Task: estimate the HSE06 result for a substitutional terbium impurity at the barium site (Tb_Ba) in Ba2Si5N8 [Pmn21] (2a site at (0, 0.14, 0.37)) (remark: further charges may be stable; 4f levels left out).
Answer: transition level above valence band (+1/0) 3.51 eV and transition level below conduction band (+1/0) 0.62 eV

Task: estimate the r2SCAN+rVV10 with HSE06 band edges result for a substitutional carbon impurity at the arsenic site (C_As) in Cd2Ge2As3P [C2] (Wyckoff position 4c at (0.25, 0.26, 0.72)).
Answer: transition level above valence band (0/-1) 0.02 eV and transition level below conduction band (0/-1) 0.80 eV